AM05 run on tetragonal AuInSb [P4/nmm] finished: density of states N(E) averaged over approximately E_F ± 0.2 eV = 0.338 states/eV per atom
DFT-LDA run on orthorhombic Ir₂RhZn [Pmm2] finished: density of states N(E) averaged over approximately E_F ± 0.2 eV = 0.892 states/eV per atom, Fermi-surface average of v_F = 3.359 10⁵ m/s
optB88-vdW run on rhombohedral LaNiO₃, under uniaxial strain of +2.4% in the [11̄00] direction (remark: doubtful: the differences between the cells may be largely numerical noise or rounding) finished: density of states N(E) averaged over approximately E_F ± 0.2 eV = 0.317 states/eV per atom
r2SCAN meta-GGA run on TaV3CN [Cm] (remark: doubtful: the cells may differ in a second way, such as a distortion that only some of them made, so their differences needn't come from the stated change) finished: density of states N(E) averaged over approximately E_F ± 0.2 eV = 0.557 states/eV per atom, orientationally averaged unscreened plasma frequency = 4.027 eV, ρ_0λ averaged over transport directions = 11.97 10⁻¹⁶ Ω m²
BLYP run on rhombohedral Sc₄RhCu₂Ga [R3̄m] finished: density of states N(E) averaged over approximately E_F ± 0.2 eV = 0.651 states/eV per atom
HSE06 hybrid DFT run on trigonal RuCoCu₂Al₆ [P3m1] finished: density of states N(E) averaged over approximately E_F ± 0.2 eV = 0.272 states/eV per atom
rMS-RPBEl run on Ni3Te4 [C2/m] finished: density of states N(E) averaged over approximately E_F ± 0.2 eV = 0.570 states/eV per atom
sX-LDA run on cubic Li₂CdSn [F4̄3m], lattice parameters set to Li₂MgSn values finished: density of states N(E) averaged over approximately E_F ± 0.2 eV = 0.088 states/eV per atom
r2SCAN meta-GGA run on orthorhombic ScNiAl₂ [Cmcm], under uniaxial strain of +1.2% in the [100] direction finished: density of states N(E) averaged over approximately E_F ± 0.2 eV = 0.411 states/eV per atom, energy difference ΔE with respect to the unstrained lattice = 1.029 meV per atom, axial stress under uniaxial loading (tensile positive) = 1.781 GPa
DFT-LDA run on hexagonal NbS (niobium monosulfide) [P6̄m2] finished: density of states N(E) averaged over approximately E_F ± 0.2 eV = 0.627 states/eV per atom, Fermi-surface average of v_F = 5.619 10⁵ m/s
r2SCAN meta-GGA run on orthorhombic Ba₄Ga₃Si [Pmm2] finished: density of states N(E) averaged over approximately E_F ± 0.2 eV = 0.933 states/eV per atom
BEEF-vdW run on hexagonal nickel nitride, under biaxial strain of +1.2% in the (101̄0) plane finished: density of states N(E) averaged over approximately E_F ± 0.2 eV = 0.661 states/eV per atom, energy difference ΔE with respect to the unstrained lattice = 2.297 meV per atom, average in-plane stress (σ_xx + σ_yy)/2 (tensile > 0) = 2.951 GPa